[r²SCAN+rVV10] triclinic C15H11NO2 (P-1, No. 2): hole mass m_h at 14 degrees from [01−1] = 3.5 m_0, hole mass m_h at 3 degrees from [011] = 21 m_0
[r2SCAN meta-GGA] orthorhombic RbCu2VS4 (Ama2, No. 40): effective mass of holes in the c direction = 1.1 m_0, hole effective mass along [100] = 1.9 m_0, hole mass along the b-axis = 7.2 m_0
[r2SCAN meta-GGA] KNaSeO3 (P-3m1): effective hole mass parallel to the ab plane = 25 m_0, effective mass of holes in the c direction = 2.6 m_0
[r2SCAN meta-GGA] orthorhombic La3Hf2O4N3 (Imm2, No. 44): hole effective mass along [100] = 0.40 m_0, effective mass of holes in the c direction = 3.4 m_0, hole mass along the b-axis = 4.7 m_0
[r²SCAN+rVV10] trigonal AsTeAt (P3m1, No. 156): effective hole mass parallel to the ab plane = 0.42 m_0, effective mass of holes in the c direction = 0.83 m_0
[r2SCAN meta-GGA] monoclinic PbAs2O4 (P21/c, No. 14): effective mass of holes in the c direction = 0.72 m_0, effective mass of holes normal to the (100) plane = 2.3 m_0, hole mass along the b-axis = 6.1 m_0
[r2SCAN meta-GGA] orthorhombic Ba4AlSbO8 (Cmmm, No. 65): hole effective mass along [100] = 1.0 m_0, effective mass of holes in the c direction = 1.7 m_0, hole mass along the b-axis = 8.6 m_0
[r2SCAN meta-GGA] monoclinic Li3NdEr2Se6 (C2/m, No. 12): m_h* (⊥ ab plane) = 0.35 m_0, hole effective mass along [100] = 1.9 m_0, hole mass along the b-axis = 1.9 m_0
[r²SCAN+rVV10] tetragonal Fr2K5O2Br3 (I4/mmm, No. 139): effective hole mass parallel to the ab plane = 1.8 m_0, effective mass of holes in the c direction = 9.7 m_0
[r²SCAN+rVV10] Rb2As3 (Fmmm): hole mass along the b-axis = 0.39 m_0, hole effective mass along [100] = 0.72 m_0, effective mass of holes in the c direction = 1.4 m_0
[r2SCAN meta-GGA] yavapaiite-type BaSn(PO4)2: m_h at 34° to [001] = 1.6 m_0, hole mass along the b-axis = 2.1 m_0, hole effective mass m_h* at 34° from the (100) normal = 13 m_0
[r²SCAN+rVV10] monoclinic KCaCuCl4 (P21/m, No. 11): hole mass along the b-axis = 1.6 m_0, m_h at 5° to [100] = 18 m_0
[r²SCAN+rVV10] tetragonal Ra2Ca2Sb2O (I4/mmm, No. 139): effective hole mass parallel to the ab plane = 0.21 m_0, effective mass of holes in the c direction = 2.0 m_0
[r²SCAN+rVV10] K3PmTb2Se6 (C2/m): hole effective mass along [100] = 0.51 m_0, hole mass along the b-axis = 0.51 m_0, m_h* (⊥ ab plane) = 2.8 m_0
[r2SCAN meta-GGA] rhombohedral Tl2CeU3O12 (R-3m, No. 166): effective hole mass parallel to the ab plane = 2.7 m_0, effective mass of holes in the c direction = 6.3 m_0
[r²SCAN+U] trigonal MgNi2O3 (P-3m1, No. 164): effective hole mass parallel to the ab plane = 2.3 m_0, effective mass of holes in the c direction = 3.9 m_0